Computed values

Q: What does PBE give for B2Ir3Pt3Ti2 in P4mm, tetragonal?
A: The volume of the unit cell (10 atoms) is 146.8 Å³.

Q: What does r2SCAN+D3(BJ)-ATM give for ClCsI2 in R-3m, rhombohedral?
A: The volume of the unit cell (hexagonal axes, 12 atoms) is 521.1 Å³ and the volume per atom is 43.43 Å³.

Task: estimate the r2SCAN+U result for Cr2WO4Cl4 in I41/amd.
Answer: volume of the unit cell 1131 Å³ and number of atoms in the cell 44

Task: estimate the HSE06 result for In5SnSb3Te in P1.
Answer: volume of the unit cell 356.0 Å³ and number of formula units Z 1

Task: estimate the HSE06 result for As5Mo6P in P-62m, hexagonal.
Answer: volume of the unit cell (Z = 1) 185.7 Å³

Q: What does r2SCAN give for cubic HfO3Pb in Pm-3m, cubic?
A: The volume of the unit cell is 70.55 Å³ and the number of atoms in the cell is 5.

Task: estimate the PBEsol result for As2W in C2/m, monoclinic.
Answer: volume of the unit cell 200.2 Å³ and number of atoms in the cell 12

Q: What does r2SCAN give for Mo2NaO6 in Cmcm, orthorhombic?
A: The volume of the unit cell (36 atoms) is 455.0 Å³ and the volume per atom is 12.64 Å³.

Q: What does r2SCANh give for H2OZn in P3m1, trigonal?
A: The volume of the unit cell (4 atoms) is 40.44 Å³.

Task: estimate the r2SCAN+rVV10 result for AgBaSe4Te2 in I-42m, tetragonal.
Answer: volume of the unit cell (Z = 2) 452.8 Å³

Q: What does SevenNet-l3i5 (machine-learned potential) give for CoGe2Si2Ti in R3m, rhombohedral?
A: The volume of the unit cell (hexagonal axes, 18 atoms) is 286.0 Å³.

Q: What does r2SCAN give for layered LiMoO2 in R-3m, rhombohedral?
A: The volume of the unit cell (hexagonal axes, Z = 3) is 106.7 Å³ and the volume per atom is 8.890 Å³.

Q: What does r2SCAN give for Cd4Ga6O12S in I-43m, cubic?
A: The volume of the unit cell (46 atoms) is 746.1 Å³.

Task: estimate the LDA result for Al6AsN3P2 in P31m, trigonal.
Answer: volume of the unit cell (12 atoms) 179.8 Å³

Task: estimate the r2SCAN result for F6MoSr in P312, trigonal.
Answer: volume of the unit cell 134.8 Å³, number of atoms in the cell 8 and volume per atom 16.85 Å³

Q: What does PBEsol give for MgZn7S7Se in P3m1?
A: The volume of the unit cell (16 atoms) is 319.8 Å³ and the volume per atom is 19.98 Å³.

Q: What does PBEsol give for Al5BN4P2 in P3m1, trigonal?
A: The volume of the unit cell is 145.3 Å³, the number of formula units Z is 1 and the volume per atom is 12.11 Å³.

Q: What does MACE-MPA-0 (machine-learned potential) give for C4MoSi3 in P3m1, trigonal?
A: The volume of the unit cell (8 atoms) is 88.09 Å³ and the volume per atom is 11.01 Å³.

Task: estimate the BEEF-vdW result for AuCsSe in Cmcm, orthorhombic.
Answer: volume of the unit cell 483.8 Å³, number of atoms in the cell 12 and volume per atom 40.32 Å³

Task: estimate the PBEsol result for GeTi in P4/mmm, tetragonal.
Answer: volume of the unit cell (6 atoms) 101.0 Å³ and volume per atom 16.83 Å³

Q: What does r2SCAN give for AgPd2Sr2 in Immm, orthorhombic?
A: The volume of the unit cell is 244.3 Å³ and the number of atoms in the cell is 10.

Q: What does PBEsol give for BaSn2O3 in Cmcm?
A: The volume of the unit cell is 485.9 Å³ and the number of atoms in the cell is 24.

Task: estimate the PET-OMat-S (machine-learned potential) result for Ti3Mo3Al2 in R32.
Answer: volume of the unit cell (hexagonal axes, Z = 3) 379.9 Å³

Task: estimate the r2SCAN result for antiperovskite InLa3N.
Answer: volume of the unit cell 135.6 Å³ and number of atoms in the cell 5

Task: estimate the PBEsol result for Ca3SnTa4O14 in R-3m.
Answer: volume of the unit cell (hexagonal axes) 860.2 Å³ and number of formula units Z 3

Task: estimate the PBEsol result for ordered ZnAl0.5In1.5SiN4 in C2, monoclinic (remark: doubtful: it relaxed to a cell whose proportions differ from the given one's by over 8%).
Answer: volume of the unit cell (32 atoms) 386.2 Å³

Task: estimate the GFN1-xTB (tight binding) result for ordered Ga0.75Al0.25P0.75Sb0.25 in Amm2, orthorhombic.
Answer: volume of the unit cell (16 atoms) 374.7 Å³ and volume per atom 23.42 Å³

Q: What does PBEsol give for Mo2Si2V in P4/mbm, tetragonal?
A: The volume of the unit cell is 137.6 Å³ and the number of atoms in the cell is 10.

Task: estimate the r2SCAN result for Au2Mg8Ni in C2/m, monoclinic.
Answer: volume of the unit cell 415.1 Å³ and number of formula units Z 2

Task: estimate the MACE-MPA-0 (machine-learned potential) result for NaO2Ta in P6_3/mmc, hexagonal.
Answer: volume of the unit cell (Z = 2) 87.77 Å³ and volume per atom 10.97 Å³

Q: What does SevenNet-l3i5 (machine-learned potential) give for AgGaOS in I2_12_12_1, orthorhombic?
A: The volume of the unit cell (16 atoms) is 286.3 Å³.

Q: What does r2SCAN give for BiLa12Si5 in Immm, orthorhombic?
A: The volume of the unit cell (36 atoms) is 1105 Å³.